DFT results

At the LDA+U level, CaZrN₂O₈ (P-3, No. 147) (remark: doubtful) shows a hole effective mass mh* harmonically averaged over directions of 1.592 m_0.
According to r2SCAN, TlAlSiO₄ (Pnma, No. 62) has a Fröhlich coupling constant α for electrons of 4.32, a polaron binding energy for electrons of 142 meV, an e⁻ polaron eff. mass of 1.5 m_0 and a mean LO phonon frequency ωLO of 31 meV.
At the r2SCAN+U and HSE06 level, Co₃Fe(PO₄)₄ (Pm, No. 6) shows a stiffness coefficient c11 of 143 GPa, a stiffness coefficient c12 of 5.4 GPa, a stiffness coefficient c13 of 66.9 GPa, a stiffness coefficient c22 of 121 GPa, a stiffness coefficient c23 of 1.5 GPa and a stiffness coefficient c33 of 177 GPa.
According to r2SCANh, baddeleyite TiO₂ has a low-frequency dielectric constant of 25. As measured, TiO2 (phase not stated) has a static permittivity of 87 (ceramic, at about 10 MHz, commercial substrate).
At the r2SCAN+rVV10 with HSE06 band edges level, the hexagonal C(0001)/Sr₂Si(001) interface (remark: this method failed a lab check: a barrier's change between two metals on one substrate) shows an n-SBH of 0.64 eV and a p-SBH of 0.15 eV.
At the r2SCAN level, V₄BC₂ (Cmcm, No. 63) shows an electric field gradient Vzz at B of 0.50 ×10²¹ V/m², an EFG asymmetry parameter η at the B site of 0.41, a magnitude of CQ(B) of 0.494 MHz, a frequency of the uppermost B NQR line of 0.254 MHz, an electric field gradient Vzz at C of -0.80 ×10²¹ V/m² and an EFG asymmetry parameter η at the C site of 0.40.
According to r2SCAN+rVV10 with HSE06 band edges, a carbon-for-antimony substitution in SrMg₂Sb₂ (P-3m1, No. 164) (in the growth that favours it most) has an E_form at the VBM (q = 0) of 3.05 eV and an E_form at the VBM (q = -1) of 3.09 eV.
According to r2SCAN and r2SCAN+rVV10, Ba₂BiInS₅ (Cmc2₁, No. 36) has a largest component of the Pockels tensor of 3.88 pm/V, a (n³r)_max of 62.1 pm/V and a largest electro-optic n³r normalised to the permittivity along the field of 1.89 pm/V.